Calculated properties

intermetallic Ti2Pd3Cu3 in R32, #155 by r2SCAN → Ti 3d PDOS per atom integrated over occupied states 2.9, EF-referenced center of mass of the occupied Ti 3d partial DOS -2.04 eV, Pd 4d PDOS per atom integrated over occupied states 9.3, EF-referenced center of mass of the occupied Pd 4d partial DOS -3.41 eV, Cu 3d PDOS per atom integrated over occupied states 9.7, EF-referenced center of mass of the occupied Cu 3d partial DOS -2.92 eV
C14H11ClN4O2S in P-1, #2 by r2SCAN+rVV10 → N 2p PDOS per atom integrated over occupied states 3.6, VBM-referenced center of mass of the occupied N 2p partial DOS -4.93 eV, S 3p PDOS per atom integrated over occupied states 1.5, VBM-referenced center of mass of the occupied S 3p partial DOS -7.98 eV, Cl 3p PDOS per atom integrated over occupied states 5.0, VBM-referenced center of mass of the occupied Cl 3p partial DOS -3.49 eV
BaCu5AgP2 (barium copper silver phosphide) in P4/mmm, #123 by r2SCAN → P 3p PDOS per atom integrated over occupied states 4.4, EF-referenced center of mass of the occupied P 3p partial DOS -3.64 eV
LaIr2GaGe (lanthanum iridium gallium germanide) in P4/nmm, #129 by r2SCAN → Ga 4s PDOS per atom integrated over occupied states 1.1, EF-referenced center of mass of the occupied Ga 4s partial DOS -6.95 eV, Ga 4p PDOS per atom integrated over occupied states 2.0, EF-referenced center of mass of the occupied Ga 4p partial DOS -3.71 eV, Ge 4s PDOS per atom integrated over occupied states 1.3, EF-referenced center of mass of the occupied Ge 4s partial DOS -9.69 eV
Rh2CuSb (rhodium copper antimonide) in Fm-3m, #225 by r2SCAN → Rh 4d PDOS per atom integrated over occupied states 8.6, EF-referenced center of mass of the occupied Rh 4d partial DOS -3.00 eV, Cu 3d PDOS per atom integrated over occupied states 9.8, EF-referenced center of mass of the occupied Cu 3d partial DOS -2.81 eV, Sb 5s PDOS per atom integrated over occupied states 1.5, EF-referenced center of mass of the occupied Sb 5s partial DOS -11.36 eV
intermetallic Zr5VAu2 in P-4m2, #115 by r2SCAN → Zr 4d PDOS per atom integrated over occupied states 3.2, EF-referenced center of mass of the occupied Zr 4d partial DOS -1.54 eV, V 3d PDOS per atom integrated over occupied states 3.8, EF-referenced center of mass of the occupied V 3d partial DOS -1.23 eV, Au 5d PDOS per atom integrated over occupied states 9.4, EF-referenced center of mass of the occupied Au 5d partial DOS -5.20 eV
AmMoO4Br in P-1, #2 by r2SCAN → O 2p PDOS per atom integrated over occupied states 4.7, VBM-referenced center of mass of the occupied O 2p partial DOS -3.97 eV, Br 4p PDOS per atom integrated over occupied states 5.4, VBM-referenced center of mass of the occupied Br 4p partial DOS -1.67 eV
intermetallic BaCa2LaIn4 in R-3m, #166 by r2SCAN → In 5s PDOS per atom integrated over occupied states 1.5, EF-referenced center of mass of the occupied In 5s partial DOS -5.29 eV, In 5p PDOS per atom integrated over occupied states 2.5, EF-referenced center of mass of the occupied In 5p partial DOS -1.46 eV
YAuAl4Si2 (yttrium gold aluminum silicide) in R-3m, #166 by r2SCAN → Si 3p PDOS per atom integrated over occupied states 3.2, EF-referenced center of mass of the occupied Si 3p partial DOS -3.37 eV
Ac5O4(SeO3)2Cl3 in C2/m by r2SCAN → Cl 3p PDOS per atom integrated over occupied states 5.5, VBM-referenced center of mass of the occupied Cl 3p partial DOS -1.72 eV, O 2p PDOS per atom integrated over occupied states 4.7, VBM-referenced center of mass of the occupied O 2p partial DOS -2.18 eV
LiPbLuSe3 (lithium lead lutetium selenide) in C2/m, #12 by r2SCAN → Se 4p PDOS per atom integrated over occupied states 4.8, VBM-referenced center of mass of the occupied Se 4p partial DOS -2.07 eV
Ba3GeS5 in Pnma, #62 by r2SCAN+rVV10 → Ba 5p PDOS per atom integrated over occupied states 6.0, VBM-referenced center of mass of the occupied Ba 5p partial DOS -12.21 eV, Ge 4s PDOS per atom integrated over occupied states 1.1, VBM-referenced center of mass of the occupied Ge 4s partial DOS -10.64 eV, Ge 4p PDOS per atom integrated over occupied states 2.3, S 3p PDOS per atom integrated over occupied states 5.1
Ba2Pt3AuSi4 (barium platinum gold silicide) in P-4m2, #115 by r2SCAN → Si 3p PDOS per atom integrated over occupied states 3.0, EF-referenced center of mass of the occupied Si 3p partial DOS -3.38 eV
C11H10CrO3 in P21/m, #11 by r2SCAN+rVV10 → Cr 3d PDOS per atom integrated over occupied states 5.2, VBM-referenced center of mass of the occupied Cr 3d partial DOS -1.36 eV, H 1s PDOS per atom integrated over occupied states 0.7, VBM-referenced center of mass of the occupied H 1s partial DOS -5.77 eV, C 2p PDOS per atom integrated over occupied states 2.7, VBM-referenced center of mass of the occupied C 2p partial DOS -5.42 eV
Na4USe5 in I4/m by r2SCAN+rVV10 → U 6d PDOS per atom integrated over occupied states 2.9, U 5f PDOS per atom integrated over occupied states 2.8, VBM-referenced center of mass of the occupied U 5f partial DOS -1.05 eV, Se 4p PDOS per atom integrated over occupied states 4.7, VBM-referenced center of mass of the occupied Se 4p partial DOS -1.53 eV
Y5Cu4Ag in P4/mmm by r2SCAN → Y 4d PDOS per atom integrated over occupied states 2.2, EF-referenced center of mass of the occupied Y 4d partial DOS -1.94 eV, Cu 3d PDOS per atom integrated over occupied states 9.7, EF-referenced center of mass of the occupied Cu 3d partial DOS -3.14 eV, Ag 4d PDOS per atom integrated over occupied states 9.7, EF-referenced center of mass of the occupied Ag 4d partial DOS -5.30 eV